First-principles data

- InPdNi₂Sc₄ in R-3m: r2SCAN meta-GGA bare intraband plasma frequency ħω_p 4.05 eV, minimum Drude plasma frequency over polarization directions 3.71 eV, lowest plasmon energy 12.95 eV, solar absorptance of an opaque sample 43 %, daylight transmittance of a 10 nm film 35 %, spectral width of the hyperbolic regime 0.00 eV
- Zn3Se2S in Cc, electrons: HSE06+SOC Seebeck coefficient S at T = 600 K and doping concentration 1e+18 cm⁻³ -347 μV K⁻¹, Seebeck coefficient S at T = 600 K and doping concentration 1e+19 cm⁻³ -164 μV K⁻¹, Seebeck coefficient S at T = 600 K and doping concentration 1e+20 cm⁻³ -50 μV K⁻¹
- Ta₇LaO₁₉ in P-6c2, neutral lanthanum vacancy defect, La-rich: r2SCAN meta-GGA energy of formation 14.4 eV
- cubic NaCl(100)/orthorhombic Bi₂TeO₅(100): r²SCAN+rVV10 with HSE06 band edges ΔE_v (NaCl relative to Bi₂TeO₅) -1.08 eV, ΔE_c (NaCl relative to Bi₂TeO₅) 2.52 eV
- ScOF in P21/c, electrons: r²SCAN+SOC (remark: The electrons are so heavy that they may hop rather than move in bands, which the calculation assumes) peak τ-scaled power factor σS²/τ at 300 K 17 ×10¹⁰ W/(m K² s), peak τ-scaled power factor σS²/τ at 600 K 22 ×10¹⁰ W/(m K² s), peak τ-scaled power factor σS²/τ at 900 K 22 ×10¹⁰ W/(m K² s)
- SrGeWO₆ (0001) in P312, a half layer of Sr termination above 3 O, from the bulk band edges: r2SCAN meta-GGA surface ionization energy 4.8 eV
- Mg2MnTe3 in Cc, at 300 K: r²SCAN+rVV10 κ_L 9.5 W/m-K, isotopically pure lattice thermal conductivity 9.7 W/m-K, phonon thermal conductivity for a grain size of 100 nm 4.0 W/m-K, thermal diffusivity of the lattice 7.9 mm²/s, C_V 1.20 MJ/(m³ K), C_v-weighted anharmonic phonon linewidth as % of frequency 1.0
- interface between crystalline Mo₃ZrC₄ and Al₂O₃, interfacial oxygen 2 nm⁻²: r²SCAN with HSE06 band edges (remark: a learned potential made the glass; doubtful) hole Schottky barrier 4.229 eV
- InTl₅O₄ in C2/m: r²SCAN+rVV10 energy above hull (E_hull) 22 meV/atom, atomization energy per atom 3.55 eV per atom, crystallographic density D_x 10.02 g/cm3, formation energy with SOC -0.910 eV per atom
- CrTlAsO₆ in C2: r2SCAN meta-GGA Weiss temperature θ_W 75 K
- Ba3CaSi2 in Ibam, K on Ba's site, site 4a at 0 0 0.25, in the growth that favours it most: r²SCAN with HSE06 band edges E_form (E_F at midgap) 0.69 eV
- AgCa₂N in P2₁/m: r2SCAN meta-GGA formation enthalpy -0.7 eV per atom
- PdFe in Pmma: r2SCAN meta-GGA main component V_zz of the EFG tensor at Fe -4.02 ×10²¹ V/m², EFG asymmetry (Fe) 0.43, main component V_zz of the EFG tensor at Pd -1.80 ×10²¹ V/m², EFG asymmetry (Pd) 0.85, magnitude of the Pd quadrupole coupling constant 28.7 MHz, frequency of the uppermost Pd NQR line 7.79 MHz
- ScLuO₂I₂ in C2/m: r²SCAN+rVV10 per-atom electron population of the occupied Lu(5d) states 1.4, occupied Lu 5d band center relative to the valence band maximum -3.85 eV, per-atom electron population of the occupied Lu(4f) states 14, occupied Lu 4f band center relative to the valence band maximum -3.75 eV, per-atom electron population of the occupied Sc(3d) states 1.3, occupied Sc 3d band center relative to the valence band maximum -3.97 eV
- LaBiIn2Te4 in P2/m: r²SCAN+rVV10 (remark: may be too low, without LO-TO splitting) largest phonon frequency in the Brillouin zone 146 cm^-1
- Be₃Mg₄S₆Se in R3m: PET-OMat-S (machine-learned potential) average volume per atom 20 A^3/atom